Formula; Symmetry; Theory; Remark; Heat of formation [eV/atom]; experiment
Na4MoSe5; P1; r2SCAN; -; -0.9; -
AuGeBi; #156; HSE06; doubtful: it includes the strain energy of another functional's geometry; 0.1; -
molybdenum oxide Mo2O3; #60; r2SCAN+U; -; -1.9; -
zincblende HgSe; -; r2SCAN+rVV10; -; -0.2; formation enthalpy = -58 kJ/mol, or -0.301 eV/atom (α, 298 K, average of high-temperature measurements, third law vapour pressure)
Sn3Pb3Si4Ge2; #8; SCAN; doubtful: it includes the strain energy of another functional's geometry; 0.2; -
ZrFeIr intermetallic; #74; r2SCAN; -; -0.6; -
BaAu3Ga intermetallic; #107; PBEsol; -; -0.5; -
Si3Al5; #65; LDA; -; 0.1; -
Ca2MgCu3 intermetallic; #194; r2SCAN; -; 0.0; -
potassium uranium oxide K3U4O12; #166; r2SCAN+U; -; -3.2; -
Sr4IrZn3; Pmm2; r2SCAN; -; -0.3; -
KVOF4; #14; r2SCAN; -; -3.1; -